First-principles data

monoclinic Ba₅Au₂N₂ (C2/m) by r²SCAN+rVV10 => mean Bader basin volume (Ba) 35.6 Å³, mean Bader basin volume (Au) 38.9 Å³, mean Bader basin volume (N) 23.1 Å³
ScCo3Si2 (P6/mmm) by r²SCAN => mean Bader basin volume (Sc) 10.7 Å³, mean Bader basin volume (Co) 13.6 Å³, mean Bader basin volume (Si) 12.0 Å³